Calculated properties

Task: estimate the r2SCAN result for the potassium tantalum niobium oxide K2TaNbO6 in #6.
Answer: unit-cell volume 128.5 Å³ and number of atoms in the cell 10